Calculated properties

crystal	symmetry	functional	remark	energy of mixing from MgGeO3 and MgSnO3 in the Cmcm structure [meV/atom]
Mg2SnGeO6	C2/m, monoclinic	MACE-MPA-0+D3(BJ) (machine-learned potential)	doubtful: the cell and its end members may not have kept one structure	7.775